{"formula": "BaRu₂SiP", "sg": "I4mm", "xc": "PET-OMAD-S (machine-learned potential)", "average volume per atom [Å3/atom]": 19.5}